First-principles data

Formula & Symmetry & Method & Result \\
\hline
HfTi2NiPd3As4 & Pm & r²SCAN & bare plasma frequency ωpl 0.84 eV; root-mean-square Fermi velocity 1.90 ×10⁵ m/s; λ × ρ0 146 ×10⁻¹⁶ Ω m²; lowest plasma frequency ωp 0.55 eV; maximum plasma frequency 1.05 eV; resistivity scaling figure of merit ρλ for the best axis 95.4 ×10⁻¹⁶ Ω m² \\
Sr3CaV4O12 & P2/m & r2SCAN+U & ΔE to next VB (same spin) 0.00 eV \\